Calculated properties

Task: estimate the r2SCAN meta-GGA result for B2 TiOs (space group Pm-3m).
Answer: cell volume V 29.24 Å³ and number of formula units Z 1

Q: What does r2SCAN meta-GGA give for trigonal intermetallic Pd7Pt4Cu (space group P-3m1)?
A: The cell volume V (Z = 1) is 177.5 Å³.

Task: estimate the r2SCAN+D4 result for příbramite (copper antimony diselenide) (space group Pnma).
Answer: cell volume V 376.5 Å³, number of atoms in the cell 16 and volume per atom 23.53 Å³

Task: estimate the DFT-LDA result for tetragonal Ni2NCl (space group P-4m2).
Answer: cell volume V 47.73 Å³, number of formula units Z 1 and volume per atom 11.93 Å³